r2SCAN meta-GGA predicts that a (100)-oriented Li₂BaW₂O₈ surface in C2/c, no. 15 has a surface ionization potential (IP) of 7.3 eV. r2SCAN meta-GGA gives a (110)-oriented BN surface in F-43m, no. 216 (a half-occupied layer of BN termination above BN, from the bulk band edges) a surface ionization potential (IP) of 6.6 eV. r2SCAN meta-GGA predicts that a (111)-oriented Ga₄SnS₄ surface in Pa-3, no. 205 has a surface ionization potential (IP) of 6.0 eV. r2SCAN meta-GGA gives the (100) surface of KH in Fm-3m (ending in KH over KH, from the bulk band edges) a surface ionization potential (IP) of 4.1 eV. HSE06 hybrid DFT gives a (101)-oriented Tl₂SeI₄ surface in I4/mmm, no. 139 (t_film = 5.9 Å) a surface ionization potential (IP) of 5.9 eV. r2SCAN meta-GGA gives a (100)-oriented Ba₂ZnTeO₆ surface in Fm-3m, no. 225 (ZnTeO₄ termination above O, from the bulk band edges) a surface ionization potential (IP) of 6.8 eV. r2SCAN+rVV10 predicts that a (111)-oriented CaY₂Te₂Se₂ surface in P2/m, no. 10 (Se termination above CaY₂Te₂, from the bulk band edges) has a surface ionization potential (IP) of 5.2 eV. r2SCAN meta-GGA predicts that a (100)-oriented Ba₄NiP₂ surface in I-42d, no. 122 (NM calculation) has a surface ionization potential (IP) of 2.7 eV. HSE06 hybrid DFT predicts that a (041)-oriented ZnInF₃ surface in Cmcm, no. 63 (In termination above F, F and Zn, from the bulk band edges) has a surface ionization potential (IP) of 4.7 eV. HSE06 hybrid DFT gives a (20-1)-oriented Dy₄B₄O₁₁F₂ surface in C2/c, no. 15 (BOF termination above O, from the bulk band edges) (remark: 4f levels left out) a surface ionization potential (IP) of 8.4 eV. HSE06 hybrid DFT gives a (110)-oriented CsPSSe₂ surface in Immm, no. 71 (t_film = 22.7 Å) a surface ionization potential (IP) of 5.5 eV. r2SCAN meta-GGA gives a (101)-oriented Zn₂GeS₄ surface in I-42m, no. 121 a surface ionization potential (IP) of 6.5 eV. r2SCAN meta-GGA gives a (01-12)-oriented BaGa₂O(BO₃)₂ surface in R32, no. 155 (O (out of OB) termination above B (out of OB) and O, from the bulk band edges) a surface ionization potential (IP) of 8.0 eV. HSE06 hybrid DFT gives the (110) surface of Na2ZnCl4 in Pnma (ending in 2 Cl over ZnCl, from the bulk band edges) a surface ionization potential (IP) of 9.0 eV. r2SCAN meta-GGA predicts that a (100)-oriented YBiCu₂O₂S₂ surface in P4mm, no. 99 (BiCuOS termination above YCuOS, from the bulk band edges) has a surface ionization potential (IP) of 4.6 eV. TASK predicts that a (10-10)-oriented Ba₂SrSb₂ surface in P-3m1, no. 164 (t_film = 9.9 Å) has a surface ionization potential (IP) of 3.0 eV.